Simulation summary

| crystal | symmetry | functional | remark | E_mix (ref. Sn6SiO8 and Sn6SiS8, both F-43m) [meV atom⁻¹] |
|---|---|---|---|---|
| Sn6SiS6O2 | Imm2 | DFT (LDA) | doubtful: it includes the strain energy of another functional's geometry | -20.48 |